First-principles data

PET-OMAD-S (machine-learned potential) gives Ca3BiBrCl2 (P4/mmm) a unit cell volume (7 atoms) of 214.9 Å³. MACE-MPA-0 (machine-learned potential) predicts that Hg₂Cd₃S₃Se₂ (Imm2, No. 44) has a unit cell volume of 563.5 Å³ and a number of atoms in the cell of 20.